Simulation summary

Crystal, Space group, System, Theory, Remark, Result
In2NpCl6, P42/mnm, -, r2SCAN+rVV10, -, energy above hull 150 meV/atom; cohesive energy 3.65 eV/atom; density 3.61 g/cm³; formation energy with spin-orbit coupling -1.636 eV/atom
CuCoIrO6, P-1, -, r2SCAN+U, -, net magnetic moment 0.00 μB per atom
TlCrPuO6, P-31c, -, r2SCAN+U, -, nearest neighbours (Cr–O) 1.97 Å; nearest neighbours (Pu–O) 2.08 Å; nearest neighbours (Tl–O) 2.28 Å
CaCrP2O7, P-1, -, r2SCAN+U, -, elastic constant (C44) 31.6 GPa; elastic constant (C55) 33.4 GPa; elastic constant (C66) 57.5 GPa; elastic constant (C14) 5.8 GPa; elastic constant (C15) 8.0 GPa; elastic constant (C16) 15.5 GPa
Pb3SnSe2Te2, R3m, -, PBEsol, -, formation energy -0.43 eV per atom
YbIn2O(BO3)2, C2, -, r²SCAN, -, site moments (Yb) 0.42 μB
Fe7Al2, P-3m1, -, r²SCAN, -, unscreened plasma energy of free electrons 5.39 eV; least unscreened plasma energy over polarisations 4.67 eV; lowest plasmon 16.95 eV; plasmonic quality −ε1/ε2 at 633 nm 0.20; sunlight absorbed by an opaque piece 38 %; daylight through a 10 nm film 26 %
half-Heusler MgPdSb, F-43m, 121Sb nuclear gamma resonance (NGR) spectrum, r²SCAN, -, isomer shift against InSb (Sb) 1.10 mm/s; quadrupole coupling (Sb) 0.00 mm/s
cubic cobalt(100)/titanium dioxide (112) [I41/amd] junction, -, -, r2SCAN+rVV10, -, shortest distance across 1.94 Å; interface dipole -0.882 eV
KCu2H3Se2O10, C2/m, -, r²SCAN, -, gap slope with pressure -14.4 meV/GPa; calculated gap slope with log volume 0.74 eV; calculated least direct gap slope with log volume 0.63 eV; log moment slope with log volume 0.00; hydrostatic bulk modulus 51.3 GPa
Fe3RhAs8, P2/m, -, r²SCAN, -, states at the Fermi level 0.21 per eV per atom
MnFe3P4, Pm, -, r²SCAN, -, field gradient Vzz (Mn) 3.40 ×10²¹ V/m²; field gradient's asymmetry (Mn) 0.74; quadrupole coupling size (Mn) 27.1 MHz; highest NQR line (Mn) 7.50 MHz
CsTl2InF6, R-3m, -, r²SCAN, -, hole mass (in the ab plane) 3.0 m_e
CdI2-type VTe2, -, "under biaxial strain of +3% in the (0001) plane, other dimensions fixed", rev-vdW-DF2, doubtful, magnetocrystalline anisotropy (positive for an easy axis) -0.269 meV/atom; magnetocrystalline anisotropy per volume (positive for an easy axis) -1.644 MJ/m³
LaY15O24, C2, -, r²SCAN, signs depend on the cell's orientation, ions' part of the Pockels coefficient (r32) 0.16 pm/V; ions' part of the Pockels coefficient (r61) -0.09 pm/V; ions' part of the Pockels coefficient (r22) 0.14 pm/V; ions' part of the Pockels coefficient (r43) 0.07 pm/V; ions' part of the Pockels coefficient (r12) 0.01 pm/V; ions' part of the Pockels coefficient (r63) -0.05 pm/V
InGa3Sb4, P-43m, -, r2SCAN+rVV10, without LO-TO splitting, highest zone-center phonon frequency 215 cm⁻¹
Sc2NiGeSi, C2/m, "(001) surface, ending in Sc over Ge", r²SCAN, -, work function 3.58 eV
Zr5Ga2Bi, I4/mcm, -, r²SCAN, -, volume 21.3 Å³ per atom
Ba5Ag4Zn, P4/mmm, -, r²SCAN, -, interband ε2 (3 eV) 7.3; interband ε2 (5 eV) 4.3
MgZrO3, R3c, -, r²SCAN, -, static dielectric constant 18.3
KH2SI, Pmma, -, HSE06, -, calculated band gap 4.88 eV
Sc4Mg3Ga, P4/mmm, "(001)-oriented surface, Sc termination above Mg", r²SCAN, -, work function 3.11 eV
Sr2ZrIr4Ge3, P-4m2, -, r²SCAN, -, mean interband ε2 from 800 to 2500 nm 23
Fe6NiGa2, Immm, -, r²SCAN, -, nearest neighbours (Fe–Fe) 2.43 Å; nearest neighbours (Fe–Ni) 2.50 Å; nearest neighbours (Fe–Ga) 2.55 Å